Computed values

CdBeS2 (I-42d), N on S's site, in the growth that favours it most by r²SCAN with HSE06 band edges → defect formation energy at mid-gap 2.00 eV
tetragonal Zr$_3$GeO$_8$ (I$\bar{4}$2m), Al at the Zr position ($\mathrm{Al_{Zr}}$), 4d (0, 0.5, 0.25), growth limit minimizing the defect's ΔH$_f$ by r²SCAN with HSE06 band edges (remark: further charges may be stable) → defect formation energy at mid-gap 0.44 eV
La3Cu3Sb4 (I-43d), Mg on Cu's site, in the growth that favours it most by r²SCAN with HSE06 band edges → defect formation energy at mid-gap 1.29 eV
TbSF (P4/nmm), S on F's site, in the growth that favours it most by r²SCAN with HSE06 band edges → defect formation energy at mid-gap 1.81 eV
tetragonal Cd$_2$OSe (I$\bar{4}$2d), Ce at the Cd position ($\mathrm{Ce_{Cd}}$), at the chemical potential limit most favorable to the defect by r²SCAN with HSE06 band edges (remark: further charges may be stable) → defect formation energy at mid-gap 0.74 eV
orthorhombic ZnSnAsP (I2$_1$2$_1$2$_1$), Zn-site vacancy ($\mathrm{V_{Zn}}$), at the chemical potential limit most favorable to the defect by r²SCAN with HSE06 band edges (remark: further charges may be stable) → defect formation energy at mid-gap 1.66 eV
chalcopyrite MgSiAs$_2$ (I$\bar{4}$2d), As-site vacancy ($\mathrm{V_{As}}$), at the chemical potential limit most favorable to the defect by r²SCAN with HSE06 band edges → defect formation energy at mid-gap 2.85 eV
Pr2O2Te (I4/mmm), N on Te's site, in the growth that favours it most by r²SCAN with HSE06 band edges → defect formation energy at mid-gap 2.19 eV
monoclinic FePS (P2$_1$/c), N at the S position ($\mathrm{N_{S}}$), at the chemical potential limit most favorable to the defect by r²SCAN with HSE06 band edges → defect formation energy at mid-gap 2.71 eV
γ-B, B self-interstitial ($\mathrm{B_{i}}$), at the chemical potential limit most favorable to the defect by r²SCAN with HSE06 band edges (remark: further charges may be stable) → defect formation energy at mid-gap 3.70 eV
zinc-blende Ge$_{0.5}$Si$_{0.5}$, In at the Ge position ($\mathrm{In_{Ge}}$), at the chemical potential limit most favorable to the defect by r²SCAN with HSE06 band edges → defect formation energy at mid-gap 1.10 eV
La2NBr2F (Ibam), Mg on La's site, in the growth that favours it most by r²SCAN with HSE06 band edges → defect formation energy at mid-gap 1.65 eV